Calculated properties

Compound, Symmetry, Functional, Result
trigonal magnesium cadmium oxide (MgCd2O3), "P3m1, No. 156", PET-OMAD-S (machine-learned potential), volume of the unit cell 177.3 Å³; number of atoms in the cell 12
tetragonal zirconium cobalt ruthenium silicide (ZrCoRuSi2), "I-4m2, No. 119", DFT (r2SCAN), volume of the unit cell (Z = 2) 144.5 Å³
tetragonal Cd4Te3I2, "I-4m2, No. 119", rev-vdW-DF2, volume of the unit cell (18 atoms) 673.4 Å³
tetragonal Pt, "I4/mmm, No. 139", GFN1-xTB (tight binding), volume of the unit cell (2 atoms) 34.74 Å³; volume per atom 17.37 Å³
monoclinic Ti-Al compound Ti3Al4, "C2/m, No. 12", DFT (PBE), volume of the unit cell (Z = 2) 228.5 Å³
orthorhombic RhSi, -, DFT (PBEsol), volume of the unit cell 107.9 Å³; number of atoms in the cell 8
monoclinic potassium actinium lanthanum selenide (K2AcLaSe4), "P2/m, No. 10", DFT (PBEsol), volume of the unit cell (8 atoms) 259.3 Å³; volume per atom 32.41 Å³
orthorhombic platinum silicide (Pt9Si), "Cmcm, No. 63", DFT (r2SCAN), volume of the unit cell (160 atoms) 2474 Å³
Bi2Te3, R-3m, PET-MAD-S 1.6+D3(BJ) (machine-learned potential), "volume of the unit cell (hexagonal axes, Z = 3) 525.1 Å³; volume per atom 35.01 Å³"
hexagonal lanthanum copper arsenide (LaCuAs), "P-6m2, No. 187", SevenNet-0 (machine-learned potential), volume of the unit cell (Z = 1) 65.35 Å³
monoclinic Pb3Mg3S2Se4, "Cm, No. 8", DFT (PBEsol), volume of the unit cell 708.4 Å³; number of formula units Z 2
tetragonal zirconium molybdenum nitride (ZrMoN), "P4/nmm, No. 129", DFT (LDA), volume of the unit cell 77.59 Å³; number of formula units Z 2